{"compound": "Ca2FeTaO6", "space_group": "P21/c, no. 14", "method": "r²SCAN+U shifted to the HSE06 gap", "direct-transition absorption onset at α = 1 × 10⁴ cm⁻¹ [eV]": 3.86, "theoretical blueshift of the absorption onset from the bandgap [eV]": 0.17, "direct-transition absorption onset at α = 10 × 10⁴ cm⁻¹ [eV]": 4.19, "direct optical absorption coefficient α at λ = 589 nm [per μm]": 0.00, "theoretical maximum power conversion efficiency of a 0.5 μm thick solar cell from direct absorption [%]": 0.2}
{"compound": "α-BeCl2", "space_group": "Ibam", "method": "r²SCAN+rVV10 shifted to the HSE06 gap", "direct-transition absorption onset at α = 1 × 10⁴ cm⁻¹ [eV]": 8.30, "theoretical blueshift of the absorption onset from the bandgap [eV]": 0.45, "direct-transition absorption onset at α = 10 × 10⁴ cm⁻¹ [eV]": 8.69, "direct optical absorption coefficient α at λ = 589 nm [per μm]": 0.00, "theoretical maximum power conversion efficiency of a 0.5 μm thick solar cell from direct absorption [%]": 0.0}
{"compound": "Rb2BiWO4(PO4)", "space_group": "Ibca, no. 73", "method": "r²SCAN shifted to the HSE06 gap + SOC", "direct-transition absorption onset at α = 1 × 10⁴ cm⁻¹ [eV]": 4.83, "theoretical blueshift of the absorption onset from the bandgap [eV]": 0.08, "direct-transition absorption onset at α = 10 × 10⁴ cm⁻¹ [eV]": 4.87, "direct optical absorption coefficient α at λ = 589 nm [per μm]": 0.00, "theoretical maximum power conversion efficiency of a 0.5 μm thick solar cell from direct absorption [%]": 0.0}
{"compound": "Gd2Ti2O7", "space_group": "Cmc21, no. 36", "method": "r²SCAN shifted to the HSE06 gap", "direct-transition absorption onset at α = 1 × 10⁴ cm⁻¹ [eV]": 5.05, "theoretical blueshift of the absorption onset from the bandgap [eV]": 0.27, "direct-transition absorption onset at α = 10 × 10⁴ cm⁻¹ [eV]": 5.36, "direct optical absorption coefficient α at λ = 589 nm [per μm]": 0.00, "theoretical maximum power conversion efficiency of a 0.5 μm thick solar cell from direct absorption [%]": 0.0}
{"compound": "Y2WO6", "space_group": "P212121", "method": "r²SCAN shifted to the HSE06 gap", "direct-transition absorption onset at α = 1 × 10⁴ cm⁻¹ [eV]": 4.94, "theoretical blueshift of the absorption onset from the bandgap [eV]": 0.11, "direct-transition absorption onset at α = 10 × 10⁴ cm⁻¹ [eV]": 5.20, "direct optical absorption coefficient α at λ = 589 nm [per μm]": 0.00, "theoretical maximum power conversion efficiency of a 0.5 μm thick solar cell from direct absorption [%]": 0.0}
{"compound": "KSr2GaO4", "space_group": "Cmcm", "method": "r²SCAN shifted to the HSE06 gap", "direct-transition absorption onset at α = 1 × 10⁴ cm⁻¹ [eV]": 4.17, "theoretical blueshift of the absorption onset from the bandgap [eV]": 0.31, "direct-transition absorption onset at α = 10 × 10⁴ cm⁻¹ [eV]": 5.21, "direct optical absorption coefficient α at λ = 589 nm [per μm]": 0.00, "theoretical maximum power conversion efficiency of a 0.5 μm thick solar cell from direct absorption [%]": 0.0}
{"compound": "K4U3O10", "space_group": "Cmmm, no. 65", "method": "r²SCAN+U shifted to the HSE06 gap", "direct-transition absorption onset at α = 1 × 10⁴ cm⁻¹ [eV]": 4.47, "theoretical blueshift of the absorption onset from the bandgap [eV]": 1.73, "direct-transition absorption onset at α = 10 × 10⁴ cm⁻¹ [eV]": 4.74, "direct optical absorption coefficient α at λ = 589 nm [per μm]": 0.00, "theoretical maximum power conversion efficiency of a 0.5 μm thick solar cell from direct absorption [%]": 0.2}
{"compound": "GdWN3", "space_group": "P21/m, no. 11", "method": "r²SCAN shifted to the HSE06 gap", "direct-transition absorption onset at α = 1 × 10⁴ cm⁻¹ [eV]": 2.88, "theoretical blueshift of the absorption onset from the bandgap [eV]": 0.12, "direct-transition absorption onset at α = 10 × 10⁴ cm⁻¹ [eV]": 3.23, "direct optical absorption coefficient α at λ = 589 nm [per μm]": 0.00, "theoretical maximum power conversion efficiency of a 0.5 μm thick solar cell from direct absorption [%]": 5.7}